Simulation summary

hybrid DFT (HSE06) gives Be2Si2SbAs3 (C2) a unit cell volume (16 atoms) of 321.6 Å³.

DFT (r2SCAN) gives Mn13Co10B6 (Fm-3m) a unit cell volume of 1231 Å³ and a number of atoms in the cell of 116.

DFT-PBE gives SnSrTi2O6 (P4mm) a unit cell volume (10 atoms) of 134.1 Å³ and a volume per atom of 13.41 Å³.

r2SCAN+rVV10 gives InPo (R3m) a unit cell volume (hexagonal axes) of 455.4 Å³ and a number of formula units Z of 6.